Q: What does r²SCAN+rVV10 give for non-crystalline Al0.54K0.25Si0.16Sr0.05O1.305 (remark: a learned potential made the glass)?
A: The amorphous limit of thermal conductivity (Cahill–Pohl) at 300 K is 0.93 W/(m K), the Cahill-Pohl lower limit to the thermal conductivity at high T is 1.0 W/(m K), the speed of sound (longitudinal) is 5.34 km s⁻¹ and the shear wave velocity is 3.06 km s⁻¹.

Task: estimate the r²SCAN+rVV10 result for non-crystalline Ti0.88Pb0.12O1.88 (remark: a learned potential made the glass).
Answer: amorphous limit of thermal conductivity (Cahill–Pohl) at 300 K 1.0 W/(m K), Cahill-Pohl lower limit to the thermal conductivity at high T 1.2 W/(m K), speed of sound (longitudinal) 5.32 km s⁻¹ and shear wave velocity 2.80 km s⁻¹

Task: estimate the r²SCAN+rVV10 result for non-crystalline Si0.24As0.3Te0.26Se0.2 (remark: a learned potential made the glass; its conductivities tend to be high).
Answer: amorphous limit of thermal conductivity (Cahill–Pohl) at 300 K 0.28 W/(m K), Cahill-Pohl lower limit to the thermal conductivity at high T 0.29 W/(m K), speed of sound (longitudinal) 2.44 km s⁻¹ and shear wave velocity 1.33 km s⁻¹

Task: estimate the r²SCAN+rVV10 result for non-crystalline Si0.6La0.24Al0.16O1.8 (remark: a learned potential made the glass).
Answer: amorphous limit of thermal conductivity (Cahill–Pohl) at 300 K 0.93 W/(m K), Cahill-Pohl lower limit to the thermal conductivity at high T 1.0 W/(m K), speed of sound (longitudinal) 5.21 km s⁻¹ and shear wave velocity 2.89 km s⁻¹

Q: What does r²SCAN+rVV10 give for amorphous Si95Mg5 oxynitride with 16% N (remark: a learned potential made the glass; the cells have voids)?
A: The amorphous limit of thermal conductivity (Cahill–Pohl) at 300 K is 1.1 W/(m K), the Cahill-Pohl lower limit to the thermal conductivity at high T is 1.4 W/(m K), the speed of sound (longitudinal) is 6.48 km s⁻¹ and the shear wave velocity is 3.87 km s⁻¹.

Q: What does r²SCAN+rVV10 give for non-crystalline HfOxNy (O:N = 54:46) (remark: a learned potential made the glass)?
A: The amorphous limit of thermal conductivity (Cahill–Pohl) at 300 K is 0.87 W/(m K), the Cahill-Pohl lower limit to the thermal conductivity at high T is 0.96 W/(m K), the speed of sound (longitudinal) is 4.65 km s⁻¹ and the shear wave velocity is 2.47 km s⁻¹.

Task: estimate the r²SCAN+rVV10 result for non-crystalline SiBOxNy (Si:B = 78:22, O:N = 30:70) (remark: a learned potential made the glass).
Answer: amorphous limit of thermal conductivity (Cahill–Pohl) at 300 K 1.5 W/(m K), Cahill-Pohl lower limit to the thermal conductivity at high T 2.2 W/(m K), speed of sound (longitudinal) 9.19 km s⁻¹ and shear wave velocity 5.22 km s⁻¹

Q: What does r²SCAN+rVV10 give for non-crystalline Si0.8Al0.2O1.9 (remark: a learned potential made the glass)?
A: The amorphous limit of thermal conductivity (Cahill–Pohl) at 300 K is 1.1 W/(m K), the Cahill-Pohl lower limit to the thermal conductivity at high T is 1.2 W/(m K), the speed of sound (longitudinal) is 6.10 km s⁻¹ and the shear wave velocity is 3.56 km s⁻¹.

Task: estimate the r²SCAN+rVV10 result for amorphous As25S75 (remark: a learned potential made the glass; its conductivities tend to be high).
Answer: amorphous limit of thermal conductivity (Cahill–Pohl) at 300 K 0.30 W/(m K), Cahill-Pohl lower limit to the thermal conductivity at high T 0.31 W/(m K), speed of sound (longitudinal) 2.44 km s⁻¹ and shear wave velocity 1.29 km s⁻¹